TiCrMn in P4122 by DFT (PBE) => cell volume V 156.4 Å³, number of formula units Z 4
Li2AgAu in Fm-3m by DFT (PBE) => unit cell volume (Z = 4) 248.0 Å³
AlGaO8Ta2 in Cm by DFT (r2SCAN) => volume of the unit cell (24 atoms) 290.2 Å³
Ag3Ge3P6SiSn in I222 by r²SCAN+rVV10 => cell volume V 1125 Å³, number of atoms in the cell 56
Y4PdSn3 in Pmm2 by DFT (r2SCAN) => volume of the conventional unit cell 212.0 Å³, number of formula units Z 1, volume per atom 26.50 Å³
Hg2SSe4TeZn4 in Cm by DFT (PBEsol) => cell volume (24 atoms) 592.5 Å³
S2Si in Pnnm by TM => volume of the unit cell 99.77 Å³, number of formula units Z 2
AgRbTe in Pmma by DFT (r2SCAN) => conventional cell volume 226.3 Å³, number of formula units Z 2